First-principles data

When antiferrodistortive TiSrO3 (element: O, temperature: 1200, vacancies: 2) is calculated with PET-MAD corrected by r²SCAN+U, by classical dynamics, the log₁₀ D*(O) (value or upper bound, 1200 K, 2% O vacancies, MD with a DFT-corrected MLIP) is -6.81 cm²/s, the log₁₀ σ_O (ionic, 1200 K, 2% of O sites vacant, value or upper limit) is -1.29 log₁₀ of S/cm and the Arrhenius barrier E_act for O diffusion at a vacancy fraction of 2% on O sites, by MD with a DFT-corrected force field is 0.61 eV.